| Compound | Space group | Case | Method | Remark | Result | observed |
|---|---|---|---|---|---|---|
| CaRhSb2 | R3m | - | r2SCAN+rVV10 | - | states at the Fermi level per eV per atom of its element (Ca 3d) 0.26; states at the Fermi level per eV per atom of its element (Rh 4d) 0.32; states at the Fermi level per eV per atom of its element (Sb 5s) 0.020; states at the Fermi level per eV per atom of its element (Sb 5p) 0.42 | - |
| thallium indium tin bromide (TlInSn2Br6) | R3, no. 146 | - | r2SCAN+rVV10 shifted to the HSE06 gap | - | onset of direct absorption at 1 per μm 3.49 eV; calculated onset above band gap 0.19 eV; onset of direct absorption at 10 per μm 3.63 eV; direct absorption at 589 nm 0.00 per μm; efficiency of an ideal solar cell 0.5 μm thick by direct absorption 1.2 % | - |
| strontium terbium aluminum selenide (Sr2TbAlSe5) | Cmc2_1, no. 36 | point defect V_Se, site at 0 0.5 0.91, multiplicity 4, Wyckoff letter a | r2SCAN+rVV10 with HSE06 band edges | further charges may be stable | unpaired electrons (charge +2) 0.00; unpaired electrons (charge +1) 1; unpaired electrons (charge 0) 0.00 | - |
| PrCrTeO6 | P-31c, no. 163 | - | r2SCAN+U and HSE06 | - | strongest infrared line 464 cm-1; strongest infrared line's intensity 2445 km/mol; total infrared intensity 6778 km/mol; highest polar longitudinal frequency 741 cm-1 | - |
| Ca2AlTaO6 | P21/c | - | DFT-r2SCAN | - | volume 11.1 Å³ per atom | - |
| rubidium uranium tin telluride (Rb2U2SnTe6) | C2/m, no. 12 | - | r2SCAN+rVV10 | - | distance to the next valence band of its spin 0.00 eV | - |
| BaSrSiSe4 | P2_1/m, no. 11 | - | r2SCAN+rVV10 | - | field gradient Vzz (Ba) -7.11 ×10²¹ V/m²; field gradient's asymmetry (Ba) 0.21; quadrupole coupling size (Ba) 40.6 MHz; highest NQR line (Ba) 20.4 MHz; field gradient Vzz (Sr) 2.41 ×10²¹ V/m²; field gradient's asymmetry (Sr) 0.72 | - |
| samarium gallium garnet (Sm3Ga5O12) | - | - | DFT-r2SCAN | - | elastic constant (C11) 287 GPa; elastic constant (C12) 118 GPa; elastic constant (C44) 88.4 GPa | C11 280.76 GPa (garnet), C12 113.5 GPa (garnet), C44 86 GPa (garnet) |